First-principles data

Compound & Symmetry & Theory & Computed band gap [eV] \\
\hline
monoclinic Ac2 O12 Te3 & P2$_1$/c, monoclinic & hybrid DFT (HSE06) & 3.51 \\